Simulation summary

intermetallic Ca3CuGa3 [#12]
functional: DFT (r2SCAN)
energy above hull (E_hull): 20 meV per atom
cohesive energy per atom: 3.12 eV per atom
density of states at the Fermi level: 0.64 per eV per atom
bare linear specific-heat coefficient γb: 10.57 mJ/(mol K²)
ρ: 4.00 g/cm3

intermetallic YRhCu [#187]
functional: DFT (r2SCAN)
energy above hull (E_hull): 113 meV per atom
cohesive energy per atom: 4.97 eV per atom
density of states at the Fermi level: 0.50 per eV per atom
bare linear specific-heat coefficient γb: 3.51 mJ/(mol K²)
ρ: 7.60 g/cm3

Zr5AlSn2 [I4/mcm]
functional: DFT (r2SCAN)
energy above hull (E_hull): 0.0 meV per atom
cohesive energy per atom: 5.41 eV per atom
density of states at the Fermi level: 0.83 per eV per atom
bare linear specific-heat coefficient γb: 15.52 mJ/(mol K²)
ρ: 6.85 g/cm3
ΔHf (incl. SOC): -0.594 eV per atom

scandium niobium ruthenium boride (Sc3Nb3Ru10B4) [#38]
functional: DFT (r2SCAN)
energy above hull (E_hull): 4 meV per atom
cohesive energy per atom: 6.55 eV per atom
density of states at the Fermi level: 0.61 per eV per atom
bare linear specific-heat coefficient γb: 28.8 mJ/(mol K²)
ρ: 9.02 g/cm3